DFT results

With DFT (PBEsol), we obtain for Nb4CrFeB4 [P4/m] (remark: another spin order may be lower) a total spin moment of 1.63 μB per formula unit.
Calculations on V2FeNi5 [Pbam] with DFT (r2SCAN) yield a total spin moment of 0.26 μB per formula unit.
With DFT (r2SCAN), we obtain for Pb3GeS4 [P-1] a total spin moment of 0.00 μB per formula unit.
Calculations on NaRaBi [P-62m] with r2SCAN+rVV10 yield a total spin moment of 0.00 μB per formula unit.